Simulation summary

[r2SCAN] Ti2AgAu5 (space group Cmmm) (remark: doubtful: the cell and its end members may not have kept one structure): mixing energy relative to TiAu3 and TiAg3 in the I4/mmm structure = -37.20 meV/atom